Computed values

## Ta4TiN6 [P6322]
Meep, on r2SCAN results
wire-grid PER at 248 nm: 60.1 dB
wire grid polarizer transmission (248 nm): 41 %

## Cu7Bi8AgO8Se2S6 [C2]
Meep, on r2SCAN+rVV10 with the gap of HSE06 results
remark: a lower bound
wire-grid PER at 248 nm: 66.1 dB